Simulation summary

monoclinic Au₂B₂SeS₃ in #5, free carriers (electrons) by r2SCAN + spin-orbit coupling -> Seebeck coefficient at 300 K (doping 1e+18 per cm³) -339 μV/K, Seebeck coefficient at 300 K (doping 1e+19 per cm³) -157 μV/K, Seebeck coefficient at 300 K (doping 1e+20 per cm³) -55 μV/K, Seebeck coefficient at 300 K (doping 1e+21 per cm³) -53 μV/K
monoclinic Th₂CCl₃ in #12 by r2SCAN+rVV10 -> elastic constant (C44) 16.7 GPa, elastic constant (C55) 15.2 GPa, elastic constant (C66) 23.0 GPa, elastic constant (C15) 2.8 GPa, elastic constant (C25) 8.3 GPa, elastic constant (C35) 17.3 GPa